DFT results

According to r²SCAN, Be15InSn16P32 [P-4] has a density of 4.03 g/cm^3, an energy relative to competing phases of 23 meV per atom, a cohesive energy E_c of 3.70 eV/atom and an electronic density of states at the Fermi level N(E_F) of 0.10 per eV per atom. According to r²SCAN, BaSr2Ca3 [P4/mmm, #123] has a density of 2.34 g/cm^3. At the HSE level, LaIr3B2 [P6/mmm, #191] shows a density of 14.96 g/cm^3 and an energy relative to competing phases of 33 meV per atom. At the r2SCAN+rVV10 level, RbAuPo [Cmcm, #63] shows a density of 7.00 g/cm^3, an energy relative to competing phases of 63 meV per atom and a cohesive energy E_c of 2.91 eV/atom. At the r²SCAN level, Ti4ZnRh [P4/mmm] (1 + 1 superlattice) shows a density of 6.352 g/cm^3, a mean nearest-neighbour (NN) spacing of 2.709 Å, a lattice constant a of 3.053 Å, a cell parameter along the c axis of 10.09 Å, an average distance from Rh to its 8 nearest neighbors of 2.682 Å and an average distance from Zn to its 8 nearest neighbors of 2.737 Å. At the r2SCAN+rVV10 level, glassy Ga30In10Te60 (remark: a learned potential made the glass) shows a density of 5.44 g/cm^3. According to r²SCAN, Ir8Pt2Be3Ga7 [P4mm, #99] has a density of 15.45 g/cm^3, a cohesive energy E_c of 5.50 eV/atom and an electronic density of states at the Fermi level N(E_F) of 0.147 per eV per atom. At the r²SCAN level, Sc4Os3Ru3Co2 [R-3m, #166] (SL with (m, n) = (2, 2)) shows a density of 10.33 g/cm^3, a mean nearest-neighbour (NN) spacing of 2.682 Å, a lattice constant a of 5.140 Å, a cell parameter along the c axis of 49.39 Å, an average distance from Ru to its 6 nearest neighbors of 2.555 Å and an average distance from Os to its 6 nearest neighbors of 2.563 Å. According to r2SCAN+rVV10, ZrGeTe4 [Cmc2_1, #36] has a density of 6.23 g/cm^3, an energy relative to competing phases of -25 meV per atom and a cohesive energy E_c of 3.94 eV/atom. According to r2SCAN+rVV10, glassy SiO2-Al2O3-P2O5 (molar ratio 80.2:15.6:4.2) (remark: a learned potential made the glass) has a density of 2.221 g/cm^3, a Young modulus of 68.369 GPa, an average cation coordination number of 4.014, an avg. bond length of 1.646 Å and an E_form of -2.950 eV/atom. At the r²SCAN level, V2Mn3Ga [Cmmm, #65] shows a density of 6.77 g/cm^3, an energy relative to competing phases of 3 meV per atom, a cohesive energy E_c of 3.91 eV/atom and an electronic density of states at the Fermi level N(E_F) of 0.40 per eV per atom. According to r²SCAN, YSb3Se6 [P21/m] has a density of 5.35 g/cm^3, an energy relative to competing phases of 14 meV per atom and a cohesive energy E_c of 3.44 eV/atom. At the GGA-PBEsol level, Fe4Co4SiGe3 [P-1, #2] shows a density of 8.697 g/cm^3, a mean nearest-neighbour (NN) spacing of 2.357 Å, a lattice constant a of 6.209 Å, a lattice parameter b of 6.231 Å and a cell parameter along the c axis of 8.132 Å. At the r²SCAN level, melt-quenched amorphous Ni60Fe34Cu6 (remark: a learned potential made the glass; some cells are partly ordered) shows a density of 8.52 g/cm^3. At the r²SCAN level, BaRu2H6 [Fd-3m] shows a density of 6.65 g/cm^3 and a cohesive energy E_c of 3.50 eV/atom. At the r²SCAN level, CsCl-type strontium oxide shows a density of 5.718 g/cm^3, a mean nearest-neighbour (NN) spacing of 2.694 Å, a lattice constant a of 3.110 Å and a shortest Sr nearest-neighbor distance of 2.694 Å. Experiment gives SrO (Fm-3m) a density of 5.009 g/cm³ (298 K).